First-principles data

ThHf2O6 (P21/c); DFT-HSE06; total magnetic moment per formula unit: 0.00 μB
Ca2InTeO6 (P2_1/c, #14); DFT-r2SCAN; total magnetic moment per formula unit: 0.00 μB
Mg2NF (Pmma); DFT-r2SCAN; total magnetic moment per formula unit: 0.00 μB
manganese zirconium titanium selenide Mn4ZrTiSe8 (P-1, #2); DFT-PBEsol (remark: another spin order may be lower); total magnetic moment per formula unit: 15.08 μB
Ta2CSe2 (P-3m1); DFT-r2SCAN; total magnetic moment per formula unit: 0.00 μB
calcium bismuth magnesium oxide Ca2Bi2Mg2O9 (P-3c1, #165); DFT-r2SCAN; total magnetic moment per formula unit: 0.00 μB
magnesium telluride Mg2Te13 (C2, #5); r2SCAN+rVV10; total magnetic moment per formula unit: 0.00 μB
FePt3B4 (Cm); DFT-r2SCAN (remark: another spin order may be lower); total magnetic moment per formula unit: 1.00 μB
rubidium uranium zirconium sulfide Rb3U3ZrS8 (R-3m, #166); r2SCAN+rVV10; total magnetic moment per formula unit: 9.0 μB
zinc indium phosphide Zn4InP5 (P-1, #2); r2SCAN+rVV10; total magnetic moment per formula unit: 0.00 μB
Bi2HgSe2Br4 (P2_1/c, #14); DFT-PBEsol; total magnetic moment per formula unit: 0.00 μB
Fe3Ag (Pm-3m); DFT-PBE; total magnetic moment per formula unit: 7.75 μB
nickel iron fluoride Ni2FeF7 (P2_1, #4); r2SCAN+U; total magnetic moment per formula unit: 0.00 μB
magnesium chromium silver carbide Mg2CrAg5C2 (P4/mbm, #127); DFT-PBE; total magnetic moment per formula unit: 0.00 μB
intermetallic LaPd2Al2 (I4/mmm, #139); DFT-r2SCAN; total magnetic moment per formula unit: 0.00 μB
VReSe2Te2 (P-6m2, #187); rev-vdW-DF2 (remark: another spin order may be lower); total magnetic moment per formula unit: 0.82 μB